AgS (Pnnm) by HSE => calculated bandgap energy 1.39 eV